LaTaIr [P4/nmm, no. 129]
functional: r2SCAN
reflectivity at 450 nm: 44 %
reflectivity at 550 nm: 48 %
reflectivity at 633 nm: 47 %
reflectivity at 650 nm: 47 %